- NiSi2/4H-SiC(0001) interface: r2SCAN areal energy density of the interface 1.61 J/m2
- MgEr/GaP(001) interface: r2SCAN areal energy density of the interface -1.80 J/m2
- YIr/6H-SiC(0001) interface: r2SCAN areal energy density of the interface 1.26 J/m2
- ZrVSi/GaN(0001) interface: r2SCAN areal energy density of the interface 0.87 J/m2
- YCu5/InGaAs2(001) interface: r2SCAN areal energy density of the interface -0.09 J/m2
- Gd3Si5 on Ge(111): r2SCAN areal energy density of the interface -0.419 J/m2
- TiP/Ge(110) interface: r2SCAN areal energy density of the interface 1.47 J/m2
- HfSn/6H-SiC(000-1) interface: r2SCAN areal energy density of the interface 1.37 J/m2
- Ni5Ga3/ZnTe(001) interface: r2SCAN areal energy density of the interface 1.16 J/m2
- RhSn2/6H-SiC(0001) interface: r2SCAN areal energy density of the interface 1.41 J/m2
- ZrNi2Si2 on Si(001): r2SCAN areal energy density of the interface 1.13 J/m2
- TaPt3 on AlN(000-1): r2SCAN areal energy density of the interface 2.25 J/m2